First-principles data

1. mullite-type YMn2O5: r2SCAN+rVV10 unit-cell volume 344.3 Å³, number of formula units Z 4
2. Be12 Ta1 (space group I4/mmm): PBE unit cell volume 222.7 Å³, number of formula units Z 2